DFT results

According to PBE, BaCa4Mg4In (P4/m) has a unit-cell volume of 325.0 Å³, a number of atoms in the cell of 10 and a volume per atom of 32.50 Å³.
At the r2SCAN+rVV10 level, LaZn (Pm-3m) shows a unit-cell volume (Z = 1) of 52.06 Å³.